compound & space group & case & theory & remark & result \\
\hline
C12H14N2OS & P-1, no. 2 & - & r2SCAN+rVV10 & - & elastic tensor component C44 7.6 GPa; elastic tensor component C55 4.7 GPa; elastic tensor component C66 6.0 GPa; elastic tensor component C14 -0.5 GPa; elastic tensor component C15 0.5 GPa; elastic tensor component C16 -0.2 GPa \\
Ga2InSb3 & Cc, no. 9 & holes in the valence band & HSE06 + SOC & - & peak relaxation-time-normalized power factor at room temperature 4.0 ×10¹⁰ W/(m K² s); peak relaxation-time-normalized power factor at 600 K 12 ×10¹⁰ W/(m K² s); peak relaxation-time-normalized power factor at 900 K 24 ×10¹⁰ W/(m K² s) \\
Zn2WTi5 & I4/mmm, no. 139 & (100) slab, 4.5 Å film & r²SCAN & - & ⟨d_NN⟩ 2.601 Å; film thickness (nucleus to nucleus) 2.276 Å; minimum nearest-neighbour distance 2.497 Å \\
AlGaPt2Ti2Li2 & P-4m2, no. 115 & - & r²SCAN & - & energy above hull (E_hull) 0.0 meV/atom; crystal binding energy relative to isolated atoms 4.69 eV/atom; calculated density 8.72 g/cm3; SOC-corrected formation energy -0.897 eV/atom \\
ScSbO4 & Cmmm, no. 65 & - & PET-OMat-S+D3(BJ) (machine-learned potential) & - & lowest zone-center optical phonon frequency (negative if imaginary) 55.26 cm^-1; mean phonon thermal conductivity κ_ph at a temperature of 300 K 29.00 W/mK; average lattice thermal conductivity of the isotopically pure crystal at room temperature 29.16 W/mK \\
Co2AlSi2 & P-3m1 & (11-20) surface, no spin & r²SCAN & - & work function Φ 4.95 eV \\
scandium(III) telluride (Sc2Te3) & C2/c, no. 15 & at 6 GPa & r²SCAN & without LO-TO splitting & highest optical phonon frequency at Γ 280 cm^-1 \\
LaFClI & R3m, no. 160 & -0.75% biaxial strain in the (0001) plane & r2SCAN+D3(BJ) & - & lowest zone-center optical phonon frequency (negative if imaginary) 80.39 cm^-1 \\
BiGaPd2Hf2 & I-42d, no. 122 & - & r²SCAN & - & ε_s 24.0 \\
VCo4NiS8 & R3m, no. 160 & - & r²SCAN & - & calculated electronic band gap 0.15 eV \\
MnCoRh6 & P4/mmm & - & r²SCAN & - & unsigned quadrupole coupling constant (QCC) of Co 9.68 MHz; highest ν_NQR(Co) 2.07 MHz \\
ScVO4(110) (I41/amd) on top of PbS(100) (Fm-3m) & - & - & r2SCAN+rVV10 with HSE06 band edges & - & valence band offset E_v(ScVO4) − E_v(PbS) -3.93 eV \\
Ca3SiO & Imma, no. 74 & self-localized electron & r²SCAN & no self-trapped carrier was found & energy gain upon self-trapping 0.00 eV \\
Y2MnSnO6 & R3 & - & r2SCAN+U & - & average volume of yttrium atoms by Bader partitioning 12.8 Å³; average volume of manganese atoms by Bader partitioning 10.4 Å³; average volume of tin atoms by Bader partitioning 10.2 Å³; average volume of oxygen atoms by Bader partitioning 14.2 Å³ \\
ZnSr2SbP & P21/m, no. 11 & - & r2SCAN+rVV10 & - & average volume of strontium atoms by Bader partitioning 21.1 Å³; average volume of zinc atoms by Bader partitioning 20.6 Å³; average volume of antimony atoms by Bader partitioning 50.0 Å³; average volume of phosphorus atoms by Bader partitioning 35.6 Å³ \\
AgCo2Sc6 & Immm, no. 71 & - & r²SCAN & - & minimum Co–Co interatomic distance 2.19 Å; nearest-neighbour Sc–Co distance 2.53 Å; nearest-neighbour Sc–Ag distance 2.85 Å \\
Ga2IrTi & Cmcm, no. 63 & - & r²SCAN & - & volume 15.6 Å³ per atom \\
BaSb & P-62m, no. 189 & - & r2SCAN+rVV10 and r2SCAN & - & electron Fröhlich coupling constant 0.771; electron polaron binding energy 12 meV; polaron effective mass m*_p (electron) 0.25 m₀; hole Fröhlich parameter α_h 1.02; E_b (hole polaron) 16 meV; polaron-renormalised hole mass 0.77 m₀ \\
ZnMgCa3 & Cmcm, no. 63 & - & r²SCAN & - & volume 30.7 Å³ per atom \\
AgRb2As3Se6 & P21/c, no. 14 & V(Se), site 4e at 0.25 0.58 0.96 & r2SCAN+rVV10 with HSE06 band edges & further charges may be stable & PL FWHM (300 K, electron capture, initial charge +2) 0.38 eV \\
Hf4CoNi3Si4 & Pm & - & mBEEF & doubtful: it includes the strain energy of another functional's geometry & ΔE_f -0.84 eV/atom \\
Ca2FeIrO6 & P21/c & - & r2SCAN+U & - & dE_g/dP -5.0 meV/GPa; calculated hydrostatic deformation potential of the gap (dE_g/dlnV) 0.87 eV; calculated change in the smallest direct energy gap per unit volumetric strain 1.06 eV; logarithmic volume derivative of the magnetic moment 0.22; modulus of hydrostatic compression 176 GPa \\
tetragonal zircon bismuth vanadate & I41/amd, no. 141 & In(Bi), 1 in 8 & WC & - & ΔE_sub 0.15 eV \\
Mg2AuGe & P4/mmm & - & r²SCAN & - & Au 5d orbital occupancy per atom 9.8; normalized first moment of the occupied Au 5d projected density of states about E_F -5.17 eV; Ge 4s orbital occupancy per atom 1.8; normalized first moment of the occupied Ge 4s projected density of states about E_F -8.42 eV; Ge 4p orbital occupancy per atom 3.8; normalized first moment of the occupied Ge 4p projected density of states about E_F -3.06 eV \\